DFT results

Tl2BaTe2 in R-3m, temperature: 300; r2SCAN+rVV10; max. principal κL (300 K, BTE, r2SCAN): 0.70 W/mK; mean κ_lat at room temperature with no phonon–isotope scattering (r2SCAN phonon BTE): 0.68 W/mK; proportion of heat-carrying phonon scattering due to four-phonon interactions in an r2SCAN BTE calculation at room temperature: 12.0 %; phonon mean-free-path at a normalised accumulated thermal conductivity of 0.5 at room temperature (Peierls–Boltzmann equation, r²SCAN): 7.5 nm; κph,a (300 K, r2SCAN BTE): 0.67 W/mK; κph(300 K) parallel to b from the Peierls–Boltzmann equation at the r²SCAN level: 0.67 W/mK
radium zirconium oxide Ra2ZrO4 in #139, (100) face, 10.5 Å film; HISS; computed electronic band gap: 3.71 eV
Ta6MnIn in Pm-3; DFT-r2SCAN (remark: metallic, and in good metals electrons carry most of the heat); K/G: 1.80; longitudinal acoustic velocity: 4.62 km/s; speed of sound (transverse waves): 2.61 km/s; vm: 2.90 km/s; θD: 331 K; minimum lattice contribution to the thermal conductivity: 0.80 W/mK
YCo8O4(PO4)3F4 in P1; r2SCAN+U; mass per unit volume: 4.48 g/cm^3